Simulation summary

r²SCAN gives CsF₂H₄N (space group Pnma) a cesium phonon band centre of 57 1/cm, a nitrogen phonon band centre of 620 1/cm, a hydrogen phonon band centre of 1719 1/cm and a fluorine phonon band centre of 170 1/cm. r²SCAN predicts that CuIn3P2S2 (space group P-4m2) has a copper phonon band centre of 98 1/cm, an indium phonon band centre of 122 1/cm, a phosphorus phonon band centre of 297 1/cm and a sulfur phonon band centre of 251 1/cm. r²SCAN gives RbEu3F10 (space group Fm-3m) a rubidium phonon band centre of 77 1/cm, a europium phonon band centre of 148 1/cm and a fluorine phonon band centre of 260 1/cm. r²SCAN predicts that Ba₃NaO₆Pa (space group R3̄c) has a sodium phonon band centre of 174 1/cm, a barium phonon band centre of 102 1/cm, a protactinium phonon band centre of 151 1/cm and an oxygen phonon band centre of 304 1/cm.